DFT results

With r2SCAN meta-GGA, we obtain for cerium magnesium tungsten boride (CeMgW2B8) [Amm2] a conventional cell volume (24 atoms) of 251.3 Å³. Calculations on Sr3RuC4 [C2/m] with DFT (PBEsol) yield a conventional cell volume of 288.0 Å³ and a number of atoms in the cell of 16. Calculations on hafnium titanium oxide (HfTi2O) [Cmmm] with r2SCAN meta-GGA yield a conventional cell volume of 116.0 Å³, a number of formula units Z of 2 and a volume per atom of 14.50 Å³. Calculations on aluminum indium nitride (AlInN2) [R-3m] with MACE-MPA-0 (machine-learned potential) yield a conventional cell volume (hexagonal axes) of 128.7 Å³, a number of formula units Z of 3 and a volume per atom of 10.73 Å³. With r2SCAN meta-GGA, we obtain for scandium zirconium germanide (Sc2ZrGe3) [Cmcm] a conventional cell volume of 454.6 Å³ and a number of formula units Z of 4. With r2SCAN meta-GGA, we obtain for full-Heusler LiIrGa2 a conventional cell volume of 219.0 Å³ and a number of formula units Z of 4. Calculations on beryllium cadmium selenide (BeCd3Se4) [I-42m] with DFT (PBEsol) yield a conventional cell volume of 395.7 Å³, a number of formula units Z of 2 and a volume per atom of 24.73 Å³. With DFT (PBEsol), we obtain for neighborite (sodium magnesium fluoride) a conventional cell volume of 226.0 Å³ and a number of formula units Z of 4. With DFT (PBEsol), we obtain for In2Sc3N5 [R-3m] a conventional cell volume (hexagonal axes) of 352.2 Å³ and a number of formula units Z of 3. Calculations on Mg2Zn3S4Se [Cm] with r2SCAN meta-GGA yield a conventional cell volume (20 atoms) of 428.1 Å³. Calculations on Hf5Zn3 intermetallic [P6_3/mcm] with r2SCAN meta-GGA yield a conventional cell volume of 309.6 Å³, a number of atoms in the cell of 16 and a volume per atom of 19.35 Å³. With DFT (PBEsol), we obtain for Sn3Se2Te [P2/m] a conventional cell volume of 335.2 Å³, a number of atoms in the cell of 12 and a volume per atom of 27.94 Å³. Calculations on Zr2Co2Al intermetallic [C2/m] with DFT (PBEsol) (remark: doubtful: it relaxed to a cell whose proportions differ from the given one's by over 8%) yield a conventional cell volume of 155.1 Å³ and a number of atoms in the cell of 10. With DFT (PBE), we obtain for Li2MnBN4 [I-4] a conventional cell volume (Z = 2) of 151.0 Å³ and a volume per atom of 9.440 Å³. With rev-vdW-DF2, we obtain for Sn2PSe2 [R-3m] a conventional cell volume (hexagonal axes, Z = 3) of 367.9 Å³ and a volume per atom of 24.53 Å³. With DFT (PBEsol), we obtain for HfTiC2 [P4/mmm] a conventional cell volume of 44.71 Å³ and a number of formula units Z of 1.